Computed values

Task: estimate the r²SCAN result for In3GaP4 (P-43m).
Answer: magnetic moment 0.00 μB per formula unit

Task: estimate the LDA+SOC result for Ni4RuTa (F-43m) (remark: another spin order may be lower).
Answer: magnetic moment 0.90 μB per formula unit

Q: What does HSE06 give for layered perovskite Ca3O7Ti2?
A: The magnetic moment is 0.00 μB per formula unit.

Q: What does PBEsol give for NaMoTl2F6 (Fm-3m)?
A: The magnetic moment is 3.0 μB per formula unit.

Q: What does r2SCAN+U give for AuCl36Pu6Rb5 (R3) (remark: the magnetic order is undecided)?
A: The magnetic moment is 0.00 μB per formula unit.

Task: estimate the r2SCAN+U result for CaCrF4 (I4/mcm).
Answer: magnetic moment 4.00 μB per formula unit

Q: What does r²SCAN give for AlBaGa3N6Th (P1)?
A: The magnetic moment is 0.00 μB per formula unit.

Task: estimate the r²SCAN result for HfK2NpS4 (P2/m).
Answer: magnetic moment 0.00 μB per formula unit

Q: What does r²SCAN give for AlNi4Th (Cmmm)?
A: The magnetic moment is 0.00 μB per formula unit.

Task: estimate the r²SCAN result for Na8P2Se (Immm).
Answer: magnetic moment 0.00 μB per formula unit

Q: What does r2SCAN+rVV10 give for CsRb4SbTe (P4/mmm)?
A: The magnetic moment is 0.00 μB per formula unit.

Task: estimate the SCAN result for CsMn2P2 (I4/mmm) (remark: other calculations of this phase find no net moment).
Answer: magnetic moment 4.09 μB per formula unit

Task: estimate the r2SCAN+rVV10 result for BaLaOSb (P4/nmm).
Answer: magnetic moment 0.00 μB per formula unit

Task: estimate the PBEsol+SOC result for InO2V (R-3m) (remark: another spin order may be lower).
Answer: magnetic moment 1.75 μB per formula unit

Task: estimate the r2SCAN+U result for Cu23O24V (P-1).
Answer: magnetic moment 2.00 μB per formula unit

Task: estimate the r2SCAN+rVV10 result for K2CdO2 (Pbcn).
Answer: magnetic moment 0.00 μB per formula unit

Q: What does r²SCAN give for AsFeTi (P-62m)?
A: The magnetic moment is 0.00 μB per formula unit.

Task: estimate the r²SCAN result for CoNi3Rh3 (P63/m).
Answer: magnetic moment 7.88 μB per formula unit

Q: What does r2SCAN+U give for Au2NiO4Zr (P4/mmm)?
A: The magnetic moment is 0.00 μB per formula unit.

Q: What does r2SCAN+U give for F5Mn4O3 (Imm2)?
A: The magnetic moment is 0.00 μB per formula unit.

Q: What does r²SCAN give for BaLi2Te2 (P-3m1)?
A: The magnetic moment is 0.00 μB per formula unit.

Q: What does r²SCAN give for CoFeSb (F-43m)?
A: The magnetic moment is 4.00 μB per formula unit.

Task: estimate the PBEsol+SOC result for SmAg2In (I4/mmm).
Answer: magnetic moment 0.00 μB per formula unit

Task: estimate the r²SCAN result for Ca2RuO5 (P212121) (remark: the magnetic order is undecided).
Answer: magnetic moment 2.0 μB per formula unit

Task: estimate the r²SCAN result for FeMnNbSn (F-43m).
Answer: magnetic moment 0.00 μB per formula unit

Task: estimate the HSE06 result for CoMn (P4/mmm) (remark: other calculations of this phase find no net moment).
Answer: magnetic moment 1.94 μB per formula unit

Task: estimate the r2SCAN+U result for CdCsI6U (P312).
Answer: magnetic moment 3.00 μB per formula unit

Q: What does r2SCAN+U give for BeCrO4 (I-4)?
A: The magnetic moment is 0.00 μB per formula unit.

Q: What does r²SCAN give for cubic antiperovskite Ca3OSi?
A: The magnetic moment is 0.00 μB per formula unit.

Q: What does r²SCAN give for CrGeO4 (Cmmm)?
A: The magnetic moment is 2.00 μB per formula unit.

Task: estimate the rev-vdW-DF2 result for CF2O (Cmcm).
Answer: magnetic moment 0.00 μB per formula unit

Task: estimate the r2SCAN+rVV10 result for CsCuIn2S4 (I-4m2).
Answer: magnetic moment 0.00 μB per formula unit